Computed values

HISS predicts that Zr2Ni2Sn [#65] has a volume of the unit cell (10 atoms) of 172.9 Å³.

r2SCAN gives GaVO4 [I-4] a unit cell volume (Z = 2) of 232.6 Å³.

r2SCAN gives AlO(OH) [#19] a cell volume (16 atoms) of 111.7 Å³.

r2SCAN predicts that NiRuCuSi [#216] has a cell volume of 186.4 Å³ and a number of atoms in the cell of 16.

r2SCAN+rVV10 predicts that hexagonal ZnIn2S4 [#164] has a conventional cell volume (14 atoms) of 323.5 Å³ and a volume per atom of 23.11 Å³.

PET-OMAD-S (machine-learned potential) predicts that fluorite MgF2 [#225] has a volume of the conventional unit cell (12 atoms) of 120.1 Å³.

r2SCAN-L gives LaRh2B2P [I4/mmm] a unit cell volume (Z = 2) of 182.7 Å³.

PBEsol predicts that CaTi2Ir2 [#139] has a unit cell volume of 189.9 Å³ and a number of formula units Z of 2.

PBE gives Pb3STe2 [#164] a volume of the unit cell of 194.5 Å³, a number of formula units Z of 1 and a volume per atom of 32.42 Å³.

PET-OMat-S (machine-learned potential) gives Sr2CuO4 [#139] a unit cell volume of 187.9 Å³, a number of atoms in the cell of 14 and a volume per atom of 13.42 Å³.

r2SCAN predicts that hcp Cu [P63/mmc] has a unit cell volume of 22.98 Å³ and a number of atoms in the cell of 2.

r2SCAN predicts that MgTe [#166] has a unit cell volume (hexagonal axes) of 473.8 Å³ and a number of formula units Z of 9.

PBEsol predicts that InGaScAlO6 [#8] has a unit cell volume of 226.9 Å³ and a number of formula units Z of 2.

r2SCAN+U predicts that Ga3VO6 [#148] has a conventional cell volume (hexagonal axes, 60 atoms) of 587.4 Å³.

PBEsol gives SrAgPO4 [Cmcm] a unit-cell volume of 389.1 Å³ and a number of formula units Z of 4.

r2SCAN predicts that BaCo10As6 [#62] has a volume of the unit cell of 997.6 Å³ and a number of formula units Z of 4.

r2SCAN+U predicts that Pu(TeO3)2 [#14] has a unit-cell volume of 551.2 Å³ and a number of formula units Z of 4.

PET-OMAD-S+D3(BJ) (machine-learned potential) gives ZrSi5N8 [#6] a cell volume V (Z = 1) of 158.3 Å³.

r2SCAN gives Sc8AsP5S2 [#71] a volume of the unit cell (Z = 2) of 599.3 Å³.

PBEsol predicts that Zn5Se2Te3 [I-4m2] has a unit cell volume of 512.0 Å³ and a number of atoms in the cell of 20.

r2SCAN+D3(BJ)+SOC gives RhSbS3 [#11] a unit cell volume of 204.8 Å³ and a number of formula units Z of 2.

r2SCAN gives Dy4O5Se [#164] a volume of the unit cell of 152.2 Å³ and a number of atoms in the cell of 10.

PBEsol predicts that Na3CuCl4 [#121] has a cell volume of 417.7 Å³ and a number of atoms in the cell of 16.

r2SCAN+rVV10 gives Rb2Rh3Se4 [Fmmm] a volume of the conventional unit cell of 906.8 Å³ and a number of formula units Z of 4.

PBEsol+SOC gives zinc-blende SnGe a volume of the conventional unit cell of 230.4 Å³ and a number of atoms in the cell of 8.

r2SCAN predicts that TaPd3 [Pmmn] has a unit cell volume (Z = 2) of 122.3 Å³.

PET-MAD-S 1.6 (machine-learned potential) gives Si5GeP8 [Pm] a cell volume of 288.8 Å³ and a number of formula units Z of 1.

PBEsol predicts that RbAu3O2 [#164] has a unit cell volume (6 atoms) of 141.5 Å³ and a volume per atom of 23.59 Å³.

PET-OMat-S (machine-learned potential) predicts that FeAu2Ni [P4/mmm] (remark: not the ground state) has a cell volume V (4 atoms) of 59.14 Å³ and a volume per atom of 14.79 Å³.

r2SCAN+U predicts that CoMnF6 [#5] has a unit cell volume (Z = 4) of 390.1 Å³.

r2SCAN+rVV10 gives Zr5Sb3Se [#193] a unit cell volume (18 atoms) of 383.9 Å³.

PBE gives Ta3C2N [R-3m] a volume of the unit cell (hexagonal axes) of 198.7 Å³ and a number of formula units Z of 3.